formula  space group  theory  result
Rh6ZnAs4  P-6m2  DFT-r2SCAN  zinc electric field gradient (Vzz) 0.98 ×10²¹ V/m²; Zn quadrupolar asymmetry parameter ηQ 0.00; unsigned quadrupole coupling constant (QCC) of Zn 2.89 MHz; highest NQR transition frequency for Zn 0.867 MHz
Hf-Ni-Cu compound Hf2Ni3Cu4  C2/m  DFT-r2SCAN  hafnium electric field gradient (Vzz) 5.25 ×10²¹ V/m²; Hf quadrupolar asymmetry parameter ηQ 0.95; unsigned quadrupole coupling constant (QCC) of Hf 428 MHz; highest NQR transition frequency for Hf 82.9 MHz; copper electric field gradient (Vzz) -3.11 ×10²¹ V/m²; Cu quadrupolar asymmetry parameter ηQ 0.43
TiTa5Mn4  P4/mmm  DFT-r2SCAN  titanium electric field gradient (Vzz) 1.60 ×10²¹ V/m²; Ti quadrupolar asymmetry parameter ηQ 0.00; unsigned quadrupole coupling constant (QCC) of Ti 9.53 MHz; highest NQR transition frequency for Ti 2.04 MHz
Y-Rh compound Y5Rh2  C2/c  DFT-r2SCAN  rhodium electric field gradient (Vzz) 8.84 ×10²¹ V/m²; Rh quadrupolar asymmetry parameter ηQ 0.67
LiVSi2O6  C2/c  r2SCAN+U  lithium electric field gradient (Vzz) -0.079 ×10²¹ V/m²; Li quadrupolar asymmetry parameter ηQ 0.31; unsigned quadrupole coupling constant (QCC) of Li 0.076 MHz; highest NQR transition frequency for Li 0.039 MHz; vanadium electric field gradient (Vzz) -8.18 ×10²¹ V/m²; V quadrupolar asymmetry parameter ηQ 0.05
strontium calcium tin telluride (SrCa2SnTe4)  P2/m  r2SCAN+rVV10  strontium electric field gradient (Vzz) -0.35 ×10²¹ V/m²; Sr quadrupolar asymmetry parameter ηQ 0.21; unsigned quadrupole coupling constant (QCC) of Sr 2.57 MHz; highest NQR transition frequency for Sr 0.426 MHz; tin electric field gradient (Vzz) -0.79 ×10²¹ V/m²; Sn quadrupolar asymmetry parameter ηQ 0.20
palladium bismuth telluride (Pd2BiTe)  Pbcm  DFT-r2SCAN  bismuth electric field gradient (Vzz) 13.2 ×10²¹ V/m²; Bi quadrupolar asymmetry parameter ηQ 0.61; unsigned quadrupole coupling constant (QCC) of Bi 135 MHz; highest NQR transition frequency for Bi 21.7 MHz
V-Rh-Ga compound V2Rh5Ga  Pbam  DFT-r2SCAN  vanadium electric field gradient (Vzz) -0.88 ×10²¹ V/m²; V quadrupolar asymmetry parameter ηQ 0.58; unsigned quadrupole coupling constant (QCC) of V 1.11 MHz; highest NQR transition frequency for V 0.230 MHz; gallium electric field gradient (Vzz) 3.49 ×10²¹ V/m²; Ga quadrupolar asymmetry parameter ηQ 0.02
La-Mg-Rh-Au compound La2Mg4RhAu  Amm2  DFT-r2SCAN  rhodium electric field gradient (Vzz) 15.8 ×10²¹ V/m²; Rh quadrupolar asymmetry parameter ηQ 0.49
Zr-Zn compound ZrZn5  Cmmm  DFT-r2SCAN  zirconium electric field gradient (Vzz) 1.72 ×10²¹ V/m²; Zr quadrupolar asymmetry parameter ηQ 0.27; unsigned quadrupole coupling constant (QCC) of Zr 7.33 MHz; highest NQR transition frequency for Zr 2.17 MHz
strontium rhodium phosphide (Sr3RhP2)  Pnma  r2SCAN+rVV10  rhodium electric field gradient (Vzz) 11.8 ×10²¹ V/m²; Rh quadrupolar asymmetry parameter ηQ 0.01
V2CsSbO8  P-3  DFT-r2SCAN  cesium electric field gradient (Vzz) 2.93 ×10²¹ V/m²; Cs quadrupolar asymmetry parameter ηQ 0.00; unsigned quadrupole coupling constant (QCC) of Cs 0.243 MHz; highest NQR transition frequency for Cs 0.052 MHz; vanadium electric field gradient (Vzz) -2.03 ×10²¹ V/m²; V quadrupolar asymmetry parameter ηQ 0.00
Sr-Pd-Bi compound SrPd2Bi2  P4/nmm  r2SCAN+rVV10  strontium electric field gradient (Vzz) 0.53 ×10²¹ V/m²; Sr quadrupolar asymmetry parameter ηQ 0.00; unsigned quadrupole coupling constant (QCC) of Sr 3.91 MHz; highest NQR transition frequency for Sr 0.651 MHz
CaMn6Ge6  Immm  DFT-r2SCAN  calcium electric field gradient (Vzz) -0.55 ×10²¹ V/m²; Ca quadrupolar asymmetry parameter ηQ 0.10; unsigned quadrupole coupling constant (QCC) of Ca 0.541 MHz; highest NQR transition frequency for Ca 0.116 MHz
magnesium boride (MgB4)  Pnma  DFT-r2SCAN  magnesium electric field gradient (Vzz) -1.87 ×10²¹ V/m²; Mg quadrupolar asymmetry parameter ηQ 0.28; unsigned quadrupole coupling constant (QCC) of Mg 8.99 MHz; highest NQR transition frequency for Mg 2.66 MHz
KNb5O13  Pbcm  DFT-r2SCAN  potassium electric field gradient (Vzz) -2.90 ×10²¹ V/m²; K quadrupolar asymmetry parameter ηQ 0.67; unsigned quadrupole coupling constant (QCC) of K 4.22 MHz; highest NQR transition frequency for K 2.26 MHz